Simulation summary

- Al deposited on AlP(110): r2SCAN meta-GGA γ_int 1.22 J/m2
- cubic CdS(110) covered by tetragonal InGaAs2(100) [zincblende (110)]: r2SCAN+rVV10 with dielectric-dependent hybrid r2SCAN band edges (remark: not checked against measurements) Ev(InGaAs2) - Ev(CdS) 1.68 eV, Ec(InGaAs2) - Ec(CdS) -0.34 eV
- IrSc3Zn2 (space group No. 65), (110) surface plane, terminated by half a layer of Sc, with Zn, Sc and Ir beneath: r2SCAN meta-GGA specific surface energy 1.53 J/m2
- O5Ta2 (space group No. 12), Ta 4f7/2: HSE06 hybrid DFT VBM-referenced binding energy (BE) 23.13 eV
- Ta2NbRu6Pt3 (space group C2/m): DFT (PBEsol) mean atomic volume 14.5 Å³/atom
- K2S5Sn2 (space group No. 15): r2SCAN+rVV10 elastic stiffness C44 17.7 GPa, elastic stiffness C55 20.7 GPa, elastic stiffness C66 23.6 GPa, elastic stiffness C15 0.2 GPa, elastic stiffness C25 1.1 GPa, elastic stiffness C35 0.7 GPa
- KIn(TeO3)2 (space group Pnma): r2SCAN meta-GGA calculated bandgap 3.35 eV
- Cu2Ga3Ti2 (space group No. 63): r2SCAN meta-GGA titanium 3d density of states at the Fermi energy per eV per titanium atom 0.90, copper 3d density of states at the Fermi energy per eV per copper atom 0.092, gallium 4s density of states at the Fermi energy per eV per gallium atom 0.023, gallium 4p density of states at the Fermi energy per eV per gallium atom 0.20
- Mg2ScSn (space group No. 123), under biaxial strain of +2.4% in the (001) plane: WC electronic DOS in a window of about ±0.2 eV centered on the Fermi energy 0.399 states/eV per atom, average Fermi velocity 6.138 10⁵ m/s, E(ε) − E(0) 10.51 meV/atom, direction-averaged in-plane stress σip (positive for tension) 3.103 GPa
- Cd2SSe (space group No. 156), (11-20) surface plane, Cd2SSe-terminated, with Cd2SSe beneath: r2SCAN+rVV10 specific surface energy 0.47 J/m2
- AuRhSb6 (space group No. 12): r2SCAN+rVV10 mean Bader basin volume V_Bader of Rh 20.1 Å³, mean Bader basin volume V_Bader of Au 24.4 Å³, mean Bader basin volume V_Bader of Sb 27.9 Å³
- Er2Ni2Sn (space group Immm): SevenNet-l3i5 (machine-learned potential) (remark: not the ground state) bulk elastic modulus 92 GPa
- As4Ca2Cu3Zn (space group No. 115): r2SCAN meta-GGA mean atomic volume 18.1 Å³/atom
- Hf2S (space group No. 194), uniaxial [1-100] strain of -1.6%: DFT (PBEsol) mean atomic volume 18.7 Å³/atom
- Cl6KMgTi (space group No. 15), evaluated at temperature T = 300 K: r2SCAN+U+rVV10 median speed of the phonons responsible for heat conduction along the hardest heat-flow direction 1.1 km/s, κ-weighted median phonon lifetime for transport along the least conductive direction 3.1 ps
- CdMgS2 (space group No. 8): HSE06 hybrid DFT mh* (harmonic average over directions) 0.592 m0